DFT results

At the PBE level, Al2Ir2La in P4/nmm shows a magnetic moment per formula unit of 0.00 μB. According to HSE06, Ti2Mn2Ir2AlGe in P-4m2 (remark: another spin order may be lower) has a total magnetic moment of 1.00 μB per formula unit. According to r2SCAN, Ba2SnAs2S6 in P-3 has a magnetic moment per formula unit of 0.00 μB. According to r2SCAN, BiInLa6 in P4/mmm has a total spin moment of 1.25 μB/formula unit. According to r2SCAN, Li2PtSi3 in Cmcm has a total magnetic moment of 0.00 μB per formula unit. At the r2SCAN level, Ca6ZrO8 in Fm-3m shows a total spin moment of 0.00 μB/formula unit. According to r2SCAN, Cr2Mn2Se6V in R-3 has a net magnetic moment of 13.00 μB/formula unit. At the PBE level, Mn3CuAu2Sn2 in Amm2 (remark: another spin order may be lower) shows a total magnetic moment of 9.94 μB/formula unit. At the r2SCAN+U level, F6MnSr in R-3 shows a net moment per formula unit of 3.00 μB. At the r2SCAN level, BaF4MoO2 in P1 shows a total spin moment of 0.00 μB/formula unit. According to r2SCAN, KO8V5 in C2/m (remark: the magnetic order is undecided) has a net magnetic moment of 4.61 μB/formula unit. According to r2SCAN+rVV10, Au2ThCl6 in Ibam has a net magnetic moment of 0.00 μB/formula unit. According to r2SCAN, Ga3O7V in R3m has a net moment of 0.00 μB/formula unit. At the PBE level, CoLi8S6 in P6_3cm (remark: another spin order may be lower) shows a magnetic moment of 4.28 μB/formula unit. According to PBE, CNi6Sn4 in P6_3/mmc has a total magnetic moment of 0.00 μB per formula unit. At the PBE level, Th3Ga in Cmcm shows a magnetic moment of 0.00 μB/formula unit.